Computed values

TiSiO4 [P2] by rigid-ion Morse (force field) → unit cell volume 279.6 Å³, number of formula units Z 3
Ca2Sb [I4/mmm] by r2SCANh → conventional cell volume 379.3 Å³, number of atoms in the cell 12
BeMgAs4 [F222] by HSE06 hybrid DFT → unit cell volume 493.4 Å³, number of formula units Z 4
AlMnHf [Amm2] by r2SCAN meta-GGA → volume of the conventional unit cell 397.0 Å³, number of atoms in the cell 24